First-principles data

Compound, Space group, System, Method, Result
(0001)-oriented strontium fluorovanadate surface, P6_3/m, -, band alignment in G0W0 (on r2SCAN's bands), surface ionisation energy by G0W0 at the most stable face 7.42 eV; surface electron affinity by G0W0 at the most stable face 0.74 eV
FrHgF3, Pm-3m, -, r2SCAN shifted to the HSE06 gap with spin–orbit coupling, refractive index at long wavelengths 1.73; electronic permittivity 2.98; refractive index at 589 nm 1.76; onset of direct absorption at 1 per μm 4.09 eV; theoretical onset above band gap 1.84 eV; onset of direct absorption at 10 per μm 5.14 eV
Ca2LaCu2GaO7, P1, -, r2SCAN, shear modulus 58.2 GPa; Young's modulus 151 GPa; Poisson ratio 0.30; density 5.31 g/cm³; hydrostatic bulk modulus 122 GPa; universal anisotropy index 0.21
Hf3UN4, Pm-3m, -, PBEsol, bulk modulus 277 GPa
Ba2VN3, Cmcm, -, HSE06, theoretical least direct gap 1.92 eV; theoretical band gap with spin-orbit coupling 1.80 eV
MgTa2Ir3Sb3, Cc, "C dopant on a Sb site (C_Sb), 4a site at x = 0.25, y = 0.25, z = 0.26, growth conditions giving the lowest defect formation energy", r2SCAN with HSE06 band edges, formation energy with Fermi level at valence band top (charge +1) 5.82 eV; formation energy with Fermi level at valence band top (charge 0) 5.37 eV; formation energy with Fermi level at valence band top (charge -1) 6.12 eV
In2MoSbO8, Cmmm, -, r2SCAN+U, elastic constant (C11) 451 GPa; elastic constant (C12) 39.5 GPa; elastic constant (C13) 158 GPa; elastic constant (C22) 307 GPa; elastic constant (C23) 131 GPa; elastic constant (C33) 419 GPa
Tl2In17, R-3m, -, r2SCAN, energy of formation 0.0 eV/atom
V3Ga2C, P4132, -, "r2SCAN+DMFT at 600 K with a fixed double counting, paramagnetic", "paramagnet's gap by DMFT 0.0 eV; mass enhancement by DMFT 1.24; electronic heat capacity coefficient γ by DMFT, per formula unit 7.8 mJ/(mol K²); instantaneous local moment by DMFT 1.772 μB; lasting local moment by DMFT 0.12 μB"
Sr6Sb2AsSe, P2_1/c, -, r2SCAN+rVV10, net spin moment (with spin-orbit coupling) 0.97 μB per formula unit
In6ICl5, C2/m, -, r2SCAN+rVV10, nearest neighbours (In–Cl) 2.92 Å; nearest neighbours (In–I) 3.41 Å
La2Pt, Pnma, -, r2SCAN, energy of formation -0.9 eV/atom
BaAu2S2, I41/amd, "(001) surface, ending in half a plane of Au over BaS2", r2SCAN+rVV10, filled surface states above valence top 0.11 eV; empty surface states below conduction bottom 0.63 eV; tensile surface stress averaged over directions 0.2 N/m
Cd2Hg3S2Te3, R3m, -, Stillinger-Weber (force field), elastic constant C44 17.78 GPa; Poisson's ratio (Hill average) 0.324; longitudinal speed of sound in a polycrystal 3.227 km/s; transverse speed of sound in a polycrystal 1.647 km/s; elastic Debye temperature 176.9 K
BaAu2Sn4, P4_2/mnm, -, r2SCAN, states at Fermi level with spin-orbit coupling 0.44 per eV per atom
WMnIr2, I4/mmm, -, r2SCAN, unscreened plasma energy of free electrons 4.66 eV; least unscreened plasma energy over polarisations 4.09 eV; sunlight absorbed by an opaque piece 39 %; daylight through a 10 nm film 12 %; width of hyperbolic range 0.00 eV; mean interband ε2 from 800 to 2500 nm 40